Computed values

CsRbLiInH₆ (P3m1, no. 156), -1.6% equibiaxial strain in (0001)
functional: r²SCAN
energy relative to the unstrained cell: 1.331 meV/atom
mean in-plane stress, positive in tension: -0.808 GPa